InGeTe3 (space group R-3); the RPA on formation and cohesion (on r2SCAN's orbitals); formation energy E_f at the RPA level -0.257 eV/atom; RPA cohesive energy 2.85 eV/atom